Calculated properties

- CdSiF6 [R-3, #148]: DFT (r2SCAN) lowest optical phonon frequency at Γ (imaginary shown as negative) 122.7 cm^-1, ε∞ (isotropic average) 2.113, directionally averaged long-wavelength refractive index 1.454, optical anisotropy Δn (ne − no) 0.008
- SrCuBi [I41md, #109]: PET-OMat-S (machine-learned potential) lowest optical phonon frequency at Γ (imaginary shown as negative) 42.90 cm^-1
- Na3HgF6 [R3]: BLYP lowest optical phonon frequency at Γ (imaginary shown as negative) 115.1 cm^-1
- Ni2AgZn [P4/mmm, #123], at 6 GPa: HISS lowest optical phonon frequency at Γ (imaginary shown as negative) 143.6 cm^-1
- CrB-type YCo: DFT-PBEsol lowest optical phonon frequency at Γ (imaginary shown as negative) 108.8 cm^-1
- Ti3NiPd2Ge3 [Amm2, #38], under uniaxial strain of +4.5% in the [100] direction: DFT (r2SCAN) lowest optical phonon frequency at Γ (imaginary shown as negative) 80.57 cm^-1
- 2H-BaNiO3 [P63/mmc], -3% uniaxial strain along [0001]: DFT (LDA) lowest optical phonon frequency at Γ (imaginary shown as negative) 53.75 cm^-1
- CsKPdGe2 [P-6m2, #187], biaxial ε∥ = +1%, (10-10) plane: SOGGA lowest optical phonon frequency at Γ (imaginary shown as negative) 23.32 cm^-1
- Rb2SBr4 [I4/mmm, #139]: DFT (LDA) lowest optical phonon frequency at Γ (imaginary shown as negative) 21.86 cm^-1
- Ca2Sc2O5 [P4/mmm]: hybrid DFT (HSE06) lowest optical phonon frequency at Γ (imaginary shown as negative) -135.2 cm^-1
- HfTa [Pm-3m, #221], (001) plane strained biaxially by -2.25%, remaining dimensions unchanged: hybrid DFT (HSE06) lowest optical phonon frequency at Γ (imaginary shown as negative) 144.0 cm^-1
- V8Pt [I4/mmm]: DFT-PBEsol lowest optical phonon frequency at Γ (imaginary shown as negative) 129.5 cm^-1